Simulation summary

TaRuZnO6 (P42nm)
functional: HSE06
calculated band gap: 2.11 eV

CaCm2Te4 (P2/m)
functional: HSE06
calculated band gap: 1.29 eV

In2Pd3Sb(110) slab (Cmcm), slab thickness = 12.2 Å
functional: SOGGA
calculated band gap: 0.00 eV

AgInO5Se (C2/c)
functional: HSE06
calculated band gap: 2.30 eV

ordered W0.75Mo0.25O3 (I4mm), ε_[100] = +1.2%, uniaxial
functional: evGW0@r2SCAN
calculated band gap: 1.15 eV

FeGa2GeO6 (C2/c)
functional: HSE06
calculated band gap: 1.37 eV

Yb2MgS4 (Fd-3m)
functional: r2SCAN
calculated band gap: 0.11 eV
measured: band gap = 2.5 eV (cubic)

MoZrS4 (C2/m)
functional: HSE06+D3(BJ)
calculated band gap: 0.00 eV